CaPt2GaGe in P4/nmm was studied in DFT-r2SCAN, where its ε1 at 633 nm equals -11 and its Im(ε) at 633 nm equals 13.
Within DFT-r2SCAN, Ba3Au4Al2 intermetallic in C2/m is found to have an ε1 at 633 nm of -4.3 and an Im(ε) at 633 nm of 11.
Within DFT-r2SCAN, Ba2Ga7Al intermetallic in P-4m2 is found to have an ε1 at 633 nm of 4.1 and an Im(ε) at 633 nm of 30.
Y4GaGe3 in Pmm2 was studied in DFT-r2SCAN, where its ε1 at 633 nm equals 8.5 and its Im(ε) at 633 nm equals 12.